HfZr14Ti [Amm2]; r2SCAN; net moment 0.06 μB/atom
Ba3PbMgUO9 [#129]; r2SCAN; net moment 0.00 μB/atom
HfPo2Te3 [Cmcm]; vdW-DF3-opt2; net moment 0.00 μB/atom
Mn5FeAs2Se2 [#99]; r2SCAN (remark: the magnetic order is undecided); net moment 0.13 μB/atom
V3Pd2 [#139]; r2SCAN; net moment 0.00 μB/atom
Y4Co2Ga5 [#10]; r2SCAN; net moment 0.00 μB/atom
mcconnellite (CuCrO2); HSE06; net moment 0.00 μB/atom
CaMnF6 [#149]; revPBE0; net moment 0.38 μB/atom
IrCoGa2 [P4/mmm]; WC; net moment 0.07 μB/atom
YV6W [#139]; r2SCAN; net moment 0.00 μB/atom
GdBiO2S [#156]; r2SCAN; net moment 0.00 μB/atom
VCo5Pt6 [#71]; r2SCAN; net moment 0.84 μB/atom
NaPt3Si2 [Imm2]; r2SCAN; net moment 0.00 μB/atom
Ca3Al2Si3O12 [#230]; r2SCAN; net moment 0.00 μB/atom
La12Fe3In2 [#139]; r2SCAN; net moment 0.00 μB/atom
Cu3SiTe [#13]; r2SCAN; net moment 0.00 μB/atom
CsSrRuCl6 [#149]; r²SCAN+rVV10; net moment 0.00 μB/atom
Ca4RhO6 [R-3c]; r2SCAN; net moment 0.09 μB/atom
Cd2MnI6 [#162]; r2SCAN; net moment 0.56 μB/atom
V2GaS4 [#141], uniaxially strained by -2% along [110]; r2SCAN; net moment 0.00 μB/atom
Mg2Pd3In3 [#193]; r2SCAN; net moment 0.00 μB/atom
UAs [#166]; r2SCAN; net moment 1.41 μB/atom
MgNi3Si2 [#194]; PBEsol; net moment 0.00 μB/atom
HfVS2Se2 [#8]; r²SCAN+D3(BJ)-ATM; net moment 0.18 μB/atom